1. monoclinic K6SBr2Cl2 [C2/m, No. 12]: r2SCAN+rVV10 E_above_hull 64 meV per atom, cohesive energy of the solid 3.12 eV atom⁻¹, crystallographic density Dx 2.06 g/cm3